According to r2SCAN+rVV10, monoclinic PbTiO3 in C2/m, monoclinic has an in-plane conduction-band effective mass of 4.8 m₀, an electron density-of-states effective mass of 11 m₀, an effective density of states in the conduction band at 300 K of 9.7e+20 cm⁻³, an energy separation between the two lowest conduction bands of 0.04 eV, a hole eff. mass of 2.8 m₀ and a m_h* (∥ layers) of 2.3 m₀.

According to DFT-PBEsol, a (100) film of FeSb2O6 (about 9 Å thick, with Se for the outermost O) has a mean nearest-neighbor separation of 2.074 Å, a height difference Δz between the highest and lowest atoms of 10.57 Å and a nearest-neighbour separation between a substitutional atom and the host film of 2.383 Å.

According to r2SCAN+U, orthorhombic Tl2VF6 in Immm, orthorhombic has a closest V–F contact distance of 1.84 Å and a closest Tl–F contact distance of 2.99 Å.

According to r2SCAN with HSE06 band edges, N on O's site in ilmenite-type ZnSnO3 in R-3 (in the growth that favours it most) has a formation energy with the Fermi level at midgap of 2.87 eV.

According to DFT (r2SCAN), orthorhombic La2ZnO4 in Pnma, orthorhombic has an average partial charge on lanthanum by Bader partitioning of 2.14 e, an average partial charge on zinc by Bader partitioning of 1.16 e and an average partial charge on oxygen by Bader partitioning of -1.36 e.

According to PET-OMat-S (machine-learned potential), rhombohedral Be2Hg5Te7 in R3m, rhombohedral has a Hill shear modulus of 15.02 GPa, a modulus of elasticity (Hill average) of 39.58 GPa, an elastic stiffness c11 of 54.10 GPa, an elastic stiffness c12 of 24.60 GPa, an elastic stiffness c13 of 24.25 GPa and an elastic stiffness c33 of 74.67 GPa.

At the DFT (r2SCAN) level, tetragonal Hf3TiO8 in I-42m, tetragonal shows a convex hull distance ΔE_hull of 35 meV atom⁻¹, a cohesive energy of the solid of 7.52 eV atom⁻¹, a crystal density of 9.04 g/cm3 and an energy of formation including the spin-orbit interaction of -3.643 eV atom⁻¹.

According to r2SCAN with HSE06 band edges, a tantalum interstitial defect (Ta_i) in β-Si3N4 has a no. of unpaired e⁻ (charge +4) of 1, a no. of unpaired e⁻ (charge +3) of 2, a no. of unpaired e⁻ (charge +2) of 3, a no. of unpaired e⁻ (charge +1) of 2, a no. of unpaired e⁻ (charge 0) of 1 and a no. of unpaired e⁻ (charge -1) of 0.00.

At the HSE06 with spin–orbit coupling level, hole carriers in monoclinic OsSbTe in P2_1/c, monoclinic shows a Seebeck coefficient at 600 K and a carrier concentration of 1e+18 cm⁻³ of 702 uV/K, a Seebeck coefficient at 600 K and a carrier concentration of 1e+19 cm⁻³ of 504 uV/K, a Seebeck coefficient at 600 K and a carrier concentration of 1e+20 cm⁻³ of 310 uV/K and a Seebeck coefficient at 600 K and a carrier concentration of 1e+21 cm⁻³ of 141 uV/K.

At the DFT (r2SCAN) level, cubic BaSrIn2 in Fm-3m, cubic shows a real part of the dielectric function at 633 nm of -6.1 and an absorptive part ε_2 of the complex permittivity for 633 nm light of 16.

At the r2SCAN+rVV10 level, triclinic C5H7N11O6 in P-1, triclinic shows a convex hull distance ΔE_hull of 560 meV atom⁻¹, a cohesive energy of the solid of 4.36 eV atom⁻¹ and a crystal density of 1.91 g/cm3.

At the r2SCAN+rVV10 level, tetragonal Sr2Ag3InSb4 in P-4m2, tetragonal shows a closest Ag–Sb contact distance of 2.68 Å, a closest In–Sb contact distance of 2.91 Å and a closest Sr–Sb contact distance of 3.60 Å.